First-principles data

Compound  Space group  Case  Method  Result
intermetallic NbTa  Pm3̄m  -  r2SCAN  volume 18.0 Å³/atom
Ag₂WS₄ (silver tungsten sulfide)  I4̄2m  -  HSE06  calculated band gap 2.11 eV
ScInN2  R-3m  +5.4% shear strain between [0001] and [1-100]  PBEsol  shear modulus (Hill average) 110.1 GPa; Young's modulus (Hill average) 277.7 GPa; energy relative to the unstrained cell 9.106 meV/atom; shear stress 4.561 GPa; Poisson's ratio (Hill average) 0.261
SrAgSn  Pnma  (101) surface  PBE  surface energy 0.49 J/m2
intermetallic Nb₆Cu₄Ga₃  P2₁2₁2₁  -  PBEsol, from the Fermi surface  mean plasma frequency 1.20 eV
F3 K1 O4 Ta2  I4/mmm  -  r2SCAN+rVV10  formation energy -3.22 eV/atom
TaV3  Fm-3m  -  PET-OMAD-S (machine-learned potential)  shear modulus (Hill average) 10.59 GPa; Young's modulus (Hill average) 31.10 GPa; highest zone-centre vibration of the computed cell 257.0 cm⁻¹; energy of mixing from V and Ta in the Im-3m structure 40.10 meV/atom; Poisson's ratio (Hill average) 0.469
Ru₂TaGe (ruthenium tantalum germanide)  Fm3̄m  -  PBEsol  volume 14.5 Å³/atom